Computed values

MgAl2Te3Se (No. 1) by r2SCAN and r2SCAN+rVV10 => ion-clamped dielectric constant 6.04, lattice contribution to the static dielectric constant 2.30, n 2.46, refractive index anisotropy (Δn) 0.051, reflectance in the transparent region below the gap 0.178, electronic polarizability 31.9 Å³ per formula unit
Ba3Sc2O5Se (No. 123) by HSE06 => ion-clamped dielectric constant 4.39, n 2.10, refractive index anisotropy (Δn) 0.019, reflectance in the transparent region below the gap 0.125, electronic polarizability 25.4 Å³ per formula unit
Ag2HgSiSe2S2 (No. 42) by r²SCAN => ion-clamped dielectric constant 7.87, n 2.81, refractive index anisotropy (Δn) 0.317, reflectance in the transparent region below the gap 0.225, electronic polarizability 32.1 Å³ per formula unit, highest polar LO phonon frequency 511 1/cm
post-aragonite barium carbonate by r²SCAN => ion-clamped dielectric constant 3.06, lattice contribution to the static dielectric constant 9.33, n 1.75, refractive index anisotropy (Δn) 0.168, reflectance in the transparent region below the gap 0.074, electronic polarizability 6.47 Å³ per formula unit [observed: BaCO3 (Pnma): refractive index = 1.6 (pigment); BaCO3 (witherite, Pnma): size of the birefringence = 0.148 (at 589 nm, gamma minus alpha)]
Li5AlO4 (Pmmn) by r²SCAN => ion-clamped dielectric constant 2.66, lattice contribution to the static dielectric constant 4.30, n 1.63, refractive index anisotropy (Δn) 0.029, reflectance in the transparent region below the gap 0.057, electronic polarizability 7.81 Å³ per formula unit
Cu2MoO4 (No. 227) by r²SCAN => ion-clamped dielectric constant 11.2, lattice contribution to the static dielectric constant 3.77, n 3.35, refractive index anisotropy (Δn) 0.000, reflectance in the transparent region below the gap 0.291, electronic polarizability 14.5 Å³ per formula unit
ZrVO4 (No. 88) by r2SCAN+U and HSE06 => ion-clamped dielectric constant 5.40, lattice contribution to the static dielectric constant 28.2, n 2.32, refractive index anisotropy (Δn) 0.119, reflectance in the transparent region below the gap 0.159, electronic polarizability 9.09 Å³ per formula unit
hexagonal GST-124 (No. 166) by r2SCAN and r2SCAN+rVV10 => ion-clamped dielectric constant 43.2, n 6.57, refractive index anisotropy (Δn) 1.681, reflectance in the transparent region below the gap 0.542, electronic polarizability 48.3 Å³ per formula unit, highest polar LO phonon frequency 171 1/cm [observed: GeSb2Te4 (amorphous): refractive index = 4.1 (film, at 650 nm)]